DFT results

According to HSE, AuLi2 in I41/amd (remark: doubtful: it includes the strain energy of another functional's geometry) has a ΔE (vs. Immm phase) of 28.77 meV/atom.